Computed values

With r2SCAN+rVV10, we obtain for TiTl2S4 (Pbca, #61) a hole effective mass along [100] of 0.45 m0, a c-axis hole mass mh,c of 3.9 m0 and an effective mass of holes in the b direction of 14 m0.